{"formula": "SrTiO₃", "sg": "P3m1, #156", "xc": "DFT (PBEsol)", "volume of the unit cell (Z = 1) [Å³]": 61.66}
{"formula": "Ca₆Cu₂PdAu₃", "sg": "Cmmm, #65", "xc": "HSEsol", "volume of the unit cell (24 atoms) [Å³]": 544.2, "volume per atom [Å³]": 22.67}
{"formula": "zinc-blende AlP", "xc": "DFT-LDA", "volume of the unit cell [Å³]": 160.0, "number of formula units Z": 4, "volume per atom [Å³]": 20.00}
{"formula": "Hf₄ZrC₄", "sg": "P-1, #2", "xc": "r2SCAN meta-GGA", "volume of the unit cell (18 atoms) [Å³]": 252.0, "volume per atom [Å³]": 14.00}
{"formula": "Mg₃VO₄", "sg": "P2₁/m, #11", "xc": "r2SCAN meta-GGA", "volume of the unit cell (16 atoms) [Å³]": 151.0}
{"formula": "CrSnO2", "sg": "P63/mmc", "xc": "PET-OMat-S (machine-learned potential)", "volume of the unit cell [Å³]": 111.5, "number of formula units Z": 2}
{"formula": "Zr₆NbGeO₁₆", "sg": "C2, #5", "xc": "MACE-MPA-0 (machine-learned potential)", "volume of the unit cell [Å³]": 550.3, "number of atoms in the cell": 48}
{"formula": "NbW3", "sg": "Ama2", "xc": "PET-MAD-S 1.6 (machine-learned potential)", "volume of the unit cell (Z = 4) [Å³]": 266.9}